Calculated properties

## Y<sub>3</sub>NiPd<sub>2</sub> [P2<sub>1</sub>/m]
DFT-r2SCAN results
heat of formation: -0.7 eV per atom

## MnGa<sub>2</sub>MoO<sub>8</sub> [Cmmm]
r2SCAN+U results
m<sub>h</sub>* along a: 1.4 mₑ
hole eff. mass (b direction): 2.3 mₑ
hole effective mass along the c axis: 2.7 mₑ

## Hf<sub>4</sub>In [Immm]
BLYP results
remark: doubtful: it includes the strain energy of another functional's geometry
heat of formation: 0.0 eV per atom

## AgH<sub>3</sub>C<sub>5</sub>O<sub>3</sub>S [P-1], temperature: 300 K
DFT-r2SCAN results
C<sub>V</sub>/V: 1.76 MJ/(m³ K)

## Rb [Fm-3m]
DFT-r2SCAN results
density: 1.49 g/cc
experiment: Rb (bcc, Im-3m): density 1532 kg/m³, or 1.532 g/cm³ (293 K)

## KHgPuS<sub>3</sub> [Cmcm]
r2SCAN+rVV10 results
ΔE<sub>hull</sub>: 39 meV/atom
crystal binding energy relative to isolated atoms: 3.79 eV per atom
density: 6.13 g/cc
formation energy E<sub>f</sub> calculated with spin–orbit coupling (SOC): -1.349 eV per atom

## Hf<sub>2</sub>Zn [I4/mmm]
PBEsol + spin-orbit coupling results
resistivity ρ<sub>a</sub> at T = 300 K: 27 uOhm cm
c-axis resistivity at 300 K: 55 uOhm cm

## SiAsSe<sub>3</sub> [R-3]
r2SCAN + spin-orbit coupling results
intrinsic Seebeck coefficient at 900 K with DOS scattering: 503 μV/K

## LaAuAl [P-62m]
DFT-PBEsol results
lowest optical phonon frequency at Γ (imaginary shown as negative): 56.89 cm^-1
e-ph resistivity at 300 K (I ∥ ab): 85.28 uOhm cm
300 K lattice-scattering resistivity along c: 44.62 uOhm cm
λ: 0.410
300 K electron mean free path: 5.878 nm

## a-Si<sub>0.65</sub>B<sub>0.26</sub>Al<sub>0.09</sub>O<sub>1.825</sub>
r2SCAN+rVV10 results
remark: a learned potential made the glass
c<sub>v</sub> (harmonic, 100 K): 0.279 kJ/(kg K)
c<sub>v</sub> (harmonic, 150 K): 0.431 kJ/(kg K)
c<sub>v</sub> (harmonic, 200 K): 0.562 kJ/(kg K)
c<sub>v</sub> (harmonic, 250 K): 0.673 kJ/(kg K)
c<sub>v</sub> (harmonic, 300 K): 0.769 kJ/(kg K)
c<sub>v</sub> (harmonic, 400 K): 0.918 kJ/(kg K)

## ZnVPN<sub>4</sub> [I2<sub>1</sub>2<sub>1</sub>2<sub>1</sub>], temperature: 300
Boltzmann equation in PET-MAD, on a structure that the potential relaxed and DFT didn't results
mean lattice thermal conductivity κ<sub>L</sub> at 300 K (BTE, machine learning potential): 16.52 W/(m·K)
lattice thermal conductivity (LTC) along the highest-LTC direction, MLFF-based BTE, 300 K: 19.03 W/(m·K)
Boltzmann-transport lattice thermal conductivity κ<sub>l</sub> along the poorest-conducting direction at 300 K from a machine-learned force field: 15.07 W/(m·K)
ratio of κ<sub>L</sub> along the most conductive direction to that along the least conductive at 300 K (Boltzmann transport, ML interatomic potential): 1.26
κ<sub>L</sub>,avg (300 K, isotopically pure, BTE, MLIP): 16.85 W/(m·K)
mean relative phonon linewidth at 300 K (BTE, machine-learning potential): 0.89 %

## tetragonal AgGaS<sub>2</sub>, Ga<sub>i</sub> center
DFT-HSE06 results
remark: further charges may be stable
(0/1+) charge transition level above the VBM: 2.25 eV
(0/1+) charge transition level below the CBM: 0.03 eV